compound	symmetry	theory	instantaneous local moment from dynamical mean-field theory [μ_B]	DMFT persistent local moment [μ_B]	paramagnetic DMFT band gap [eV]
CrTa17N9	Cm	PBEsol+DMFT at 600 K, paramagnetic	3.02	2.54	0.0